formula; space group; system; theory; remark; result
hexagonal CaC₆; P6₃/mmc, #194; -; r2SCAN; -; "field gradient Vzz (Ca) -3.85 ×10²¹ V/m²; field gradient's asymmetry (Ca) 0.00; quadrupole coupling size (Ca) 3.80 MHz; highest NQR line (Ca) 0.814 MHz; field gradient Vzz (C) 0.36 ×10²¹ V/m²; field gradient's asymmetry (C) 0.16"
triclinic Pd₃Ag₆Au₂; P-1, #2; -; r2SCAN; -; states at the Fermi level 0.26 per eV per atom
tetragonal Y₄IrPd₃; P4/mmm, #123; -; r2SCAN; metallic, and in good metals electrons carry most of the heat; "bulk over shear modulus 2.99; longitudinal sound speed 4.21 km/s; transverse sound speed 2.03 km/s; mean sound speed 2.28 km/s; Debye temperature 246 K; minimum lattice thermal conductivity 0.60 W/(m K)"
triclinic C₁₉H₁₄F₃OP; P-1, #2; -; r²SCAN+rVV10 shifted to the HSE06 gap; -; "refractive index at 589 nm (at 27° from a) 1.75; refractive index at 589 nm (at 20° from b) 1.82; refractive index at 589 nm (at 48° from c) 1.86"
ZrTa2AlC2; P63/mmc; -; r2SCAN; -; "states at the Fermi level per eV per atom of its element (Zr 4d) 0.18; states at the Fermi level per eV per atom of its element (Ta 5d) 0.44; states at the Fermi level per eV per atom of its element (Al 3p) 0.071; states at the Fermi level per eV per atom of its element (C 2p) 0.11"
cubic HfIr₇; Fm-3m, #225; -; r2SCAN; -; "elastic constant (C11) 541 GPa; elastic constant (C12) 232 GPa; elastic constant (C44) 255 GPa"
monoclinic TiTa₂VC₄; P2/m, #10; -; r2SCAN; -; elastic constant (C46) 18.9 GPa
triclinic C₁₇H₁₄N₂O₄; P-1, #2; -; r²SCAN+rVV10; -; mean electron effective mass 11.00 electron masses
TaMnRuGe; F-43m; -; r²SCAN shifted to the HSE06 gap; -; "refractive index at long wavelengths 4.59; electronic permittivity 21.0; refractive index at 589 nm 5.69; onset of direct absorption at 1 per μm 1.71 eV; calculated onset above band gap 1.07 eV; onset of direct absorption at 10 per μm 2.21 eV"
rutile SnO2; P42/mnm; -; r2SCAN; -; "rms displacement along one axis at 0 K (Sn) 0.029 Å; rms displacement along one axis at 0 K (O) 0.053 Å"
monoclinic Nb₅V₄O₁₂; Pm, #6; -; r²SCAN+U; -; "largest atomic moment 2.18 μB; magnetisation 0.24 T; size of the spin polarisation at Fermi level 100 %; lead of parallel spins over the best other order -90 meV per magnetic atom"
wilkmanite (Ni₃Se₄); -; -; r2SCAN; -; net magnetic moment 0.06 μB per atom
triclinic C₆H₁₆O₄SSn; P-1, #2; -; r²SCAN+rVV10; -; "electron density of states mass 0.89 m_e; effective density of conduction states at 300 K 2.1e+19 per cm³; distance to the next conduction band 0.73 eV; hole mass 5.4 m_e; hole density of states mass 4.4 m_e; effective density of valence states at 300 K 2.3e+20 per cm³"
triclinic BaH₂SiP₄O₁₄; P-1, #2; temp. 600 K; r2SCAN; -; "lattice thermal conductivity (b) 1.9 W/(m K); lattice thermal conductivity (c) 1.1 W/(m K)"
Zr2S; P63/mmc; +1.5% uniaxial strain along [0001]; HSEsol; -; lowest optical phonon at the zone centre (negative if imaginary) 84.12 cm⁻¹
layered LiCoO₂; -; temp. 600 K; r²SCAN+U; -; "cubic forces at classical thermal displacements percent of harmonic 20; four phonon percent of heat carrying phonons scattering 25; tunnelling percent of conductivity 3"
rhombohedral FeCo₃Ge; R-3m, #166; -; r2SCAN; -; formation energy -0.13 eV per atom
triclinic In₂SnSe₅; P1, #1; -; r2SCAN; -; "powder d 53.8 pm/V; largest d with pump and harmonic polarised alike 116 pm/V; Miller ratio 0.301 pm/V"
Ca7TaSi2N9; P21/m; -; r2SCAN; -; "energy above hull 0.0 meV/atom; cohesive energy 5.37 eV/atom; density 4.01 g/cm³; formation energy with spin-orbit coupling -1.420 eV/atom"
orthorhombic Nb₂CoRu₃; Cmmm, #65; -; r2SCAN; -; volume 14.4 Å³ per atom
orthorhombic Y₂SnAs; Cmcm, #63; -; r²SCAN+rVV10; -; "interband ε2 (0.5 eV) 17; interband ε2 (0.75 eV) 15; interband ε2 (1 eV) 11; interband ε2 (1.25 eV) 11; interband ε2 (1.5 eV) 12; interband ε2 (2 eV) 10"
wurtzite InAs; P6₃mc, #186; Zn replacing In (Zn_In), defect formation energy minimized over growth conditions; r²SCAN+rVV10 with HSE06 band edges; -; "formation energy with Fermi level at valence band top (charge 0) 0.52 eV; formation energy with Fermi level at valence band top (charge -1) 0.56 eV"
ZrAgAl; P-62m; -; r2SCAN; without LO-TO splitting; highest zone-center phonon frequency 320 cm⁻¹
rhombohedral K₂Na₂HgAs₂; R-3m, #166; -; BLYP; -; calculated smallest direct gap 0.727 eV